First-principles data

HgTa2O6 (Pbcn, No. 60) by r2SCAN with the gap of HSE06, with independent particles -> largest principal refractive index at 532 nm 2.24